{"formula": "B4 Mn2 Ti1(112) surface", "sg": "Immm, orthorhombic", "xc": "r2SCAN", "work function [eV]": 4.6}